First-principles data

SnNa4O3 (Cc, no. 9), element: Na, temperature: 600, vacancies: 2 / PET-MAD, by classical dynamics / activation energy for Na diffusion with 2% Na vacancies from MD with a universal potential 0.14 eV